First-principles data

Q: What does r2SCAN give for cubic Zn2Ta2O7 (Fd-3m, cubic)?
A: The volume of the conventional unit cell (Z = 8) is 1052 Å³.

Q: What does SevenNet-0 (machine-learned potential) give for monoclinic Na2CuGe2O6 (P2_1/c, monoclinic)?
A: The volume of the conventional unit cell is 326.8 Å³ and the number of formula units Z is 2.

Task: estimate the rev-vdW-DF2 result for NaLi2Rh3S6 (R-3).
Answer: volume of the conventional unit cell (hexagonal axes, Z = 3) 592.4 Å³ and volume per atom 16.46 Å³

Q: What does PET-OMat-S (machine-learned potential) give for trigonal Ba4Ga3Si5 (P3m1, trigonal)?
A: The volume of the conventional unit cell (12 atoms) is 320.8 Å³.